Calculated properties

With DFT-r2SCAN, we obtain for Ir2RuYB (P4/mmm, #123) a ηQ(B) of 0.00.